First-principles data

At the Stillinger-Weber (force field) level, tetragonal Zn5Se2Te3 (I-4m2, #119) shows a cell volume of 523.0 Å³ and a number of atoms in the cell of 20.